Crystal	Space group	Method	Result
CsLi2BAs2	I4/mmm	r2SCAN+rVV10	unit cell volume (Z = 2) 287.0 Å³
rhombohedral lanthanum tungsten nitride	-	r²SCAN	unit cell volume (hexagonal axes) 388.8 Å³; number of atoms in the cell 30
Zr2TiNbSb2	Immm	r²SCAN	unit cell volume 249.6 Å³; number of atoms in the cell 12; volume per atom 20.80 Å³
AlGa3S2Se4	Cm	r²SCAN	unit cell volume 551.5 Å³; number of atoms in the cell 20